{"formula": "Te3SeO8", "sg": "No. 6", "xc": "SevenNet-0+D3(BJ) (machine-learned potential)", "remark": "doubtful: it relaxed to a cell whose proportions differ from the given one's by over 8%", "cell volume V [Å³]": 171.9, "number of atoms in the cell": 12, "volume per atom [Å³]": 14.32}
{"formula": "Zr2TaNbNi4Ge8", "sg": "No. 107", "xc": "PET-OMat-S (machine-learned potential)", "cell volume [Å³]": 501.1, "number of formula units Z": 2}
{"formula": "SnPN3", "sg": "No. 38", "xc": "PET-OMat-S (machine-learned potential)", "volume of the conventional unit cell [Å³]": 140.6, "number of formula units Z": 2, "volume per atom [Å³]": 14.06}
{"formula": "ScIrPdIn", "sg": "No. 119", "xc": "r2SCAN+rVV10", "unit cell volume (Z = 2) [Å³]": 133.9}